Simulation summary

YCu₃(OH)₆Cl₃ in P-3m1 / r2SCAN meta-GGA / largest hopping integral in the frontier d bands 0.134 eV / energy spread of the frontier d-orbital levels 0.00 eV / bandwidth W of the frontier d band 0.94 eV / dimensionality of the strong-hopping network 2
CaCuF4 in I4/mcm / DFT (PBEsol) / largest hopping integral in the frontier d bands 0.040 eV / energy spread of the frontier d-orbital levels 0.00 eV / bandwidth W of the frontier d band 0.42 eV / dimensionality of the strong-hopping network 2